DFT results

monoclinic Ca2 O5 Te1 (C2/c) by DFT-r2SCAN → volume of the conventional unit cell (32 atoms) 409.3 Å³
tetragonal Cr2 Ti1 V5 (I4/mmm) by DFT-r2SCAN → unit-cell volume (Z = 2) 209.4 Å³, volume per atom 13.09 Å³
cubic Al2 N1 V3 (P4₁32) by DFT-PBEsol → unit cell volume (24 atoms) 282.7 Å³, volume per atom 11.78 Å³
HfZrAl2N4 (P2/m) by PET-OMat-S (machine-learned potential) → conventional cell volume 84.36 Å³, number of formula units Z 1
Y2Te (Pnma) by r2SCAN+rVV10 → volume of the unit cell 1036 Å³, number of formula units Z 12
tetragonal Ag1 Pd1 Sn2 (P4/mmm) by r2SCAN+SOC → unit cell volume 81.86 Å³, number of atoms in the cell 4, volume per atom 20.46 Å³
NaLa2Al3Hf2O12 (I41/acd) by DFT-HSE06 → cell volume 2048 Å³, number of formula units Z 8
AlIn3Sb4 (P-43m) by PET-OMAD-S+D3(BJ) (machine-learned potential) → cell volume V 255.7 Å³, number of atoms in the cell 8
rhombohedral B1 F1 O3 Pb2 (R3) by DFT-r2SCAN → volume of the unit cell (hexagonal axes, Z = 9) 976.5 Å³, volume per atom 15.50 Å³
ScInN2 (R-3m) by DFT-r2SCAN → volume of the conventional unit cell (hexagonal axes) 144.9 Å³, number of formula units Z 3
rhombohedral Fe4 O13 V3 (R3m) by r2SCAN+U → unit-cell volume (hexagonal axes, 60 atoms) 859.8 Å³
NaScSi₂O₆ pyroxene by MACE-MPA-0 (machine-learned potential) → volume of the unit cell (Z = 4) 473.9 Å³
trigonal C2 Ta1 Zr3 (P3̄m1) by DFT-PBEsol → volume of the conventional unit cell 190.4 Å³, number of formula units Z 2
Ra2PaF11 (Ibam) by DFT-r2SCAN → cell volume 1130 Å³, number of atoms in the cell 56
tetragonal Rh1 Zr8 (I4/mmm) by DFT-HSE06 → cell volume V 387.9 Å³, number of atoms in the cell 18
Li4Ca3Si2N6 (C2/m) by DFT-r2SCAN → unit cell volume 335.1 Å³, number of formula units Z 2, volume per atom 11.17 Å³